DFT results

PBEsol gives the (010) surface of Pb3CdSeTe3 [Cm] (11.0 Å film) a γ$_{surf}$ of 0.40 J/m².
HISS gives the (11-20) surface of Ba2PdGe [R3m] (9.0 Å film) (remark: doubtful: it includes the strain energy of another functional's geometry) a γ$_{surf}$ of 0.55 J/m².
r²SCAN+U+rVV10 predicts that the (201) face of CaCu$_3$Fe$_2$Sb$_2$O$_{12}$ [Pn-3] (remark: may be polar) has a γ$_{surf}$ of 1.81 J/m².
r2SCAN predicts that the (001) surface of Y17Bi6GaO36 [P1] has a γ$_{surf}$ of 0.89 J/m².
r²SCAN+rVV10 gives the (3-1-21) face of bismuth cobalt rhodium telluride Bi$_4$CoRh$_3$Te$_4$ [R3] (spin polarisation off) a γ$_{surf}$ of 0.99 J/m².
r2SCAN gives the (010) face of intermetallic LaPdAu [Cmcm] a γ$_{surf}$ of 1.06 J/m².
rVV10 predicts that the (010) face of SnGe$_4$Te$_5$ [Cm] (8.4 Å slab) (remark: doubtful: it includes the strain energy of another functional's geometry) has a γ$_{surf}$ of 0.37 J/m².
r2SCAN predicts that the (114) surface of Th2Si3 [Imm2] has a γ$_{surf}$ of 1.01 J/m².
r2SCAN predicts that the (001) face of vanadium aluminum hydride V$_3$AlH [P4$_2$/mnm] has a γ$_{surf}$ of 2.25 J/m².
r²SCAN+rVV10 predicts that the (001) face of InSbS$_4$ [P2/m] has a γ$_{surf}$ of 0.15 J/m².
r2SCAN gives the (11-20) face of manganese cobalt gallium germanide Mn$_6$Co$_6$Ga$_3$Ge [R3m] a γ$_{surf}$ of 1.92 J/m².
r2SCAN gives the (112) face of indium protactinium oxide InPaO$_4$ [I4$_1$/amd] a γ$_{surf}$ of 0.88 J/m².
r²SCAN+rVV10 predicts that the (102) surface of MgHgCd2Se4 [I-42m] has a γ$_{surf}$ of 0.47 J/m².
r²SCAN+rVV10 predicts that the (131) face of lanthanum scandium oxide LaSc$_2$O$_4$ [Cmcm] has a γ$_{surf}$ of 1.30 J/m².
r²SCAN+rVV10 predicts that the (100) face of barium bismuth aluminum sulfide Ba$_2$BiAlS$_5$ [Cmc2$_1$] (Ba$_2$BiAlS$_5$ termination above Ba$_2$BiAlS$_5$) has a γ$_{surf}$ of 0.77 J/m².
r2SCAN predicts that an UPd5Al2(100) slab [I4/mmm] has a γ$_{surf}$ of 1.53 J/m².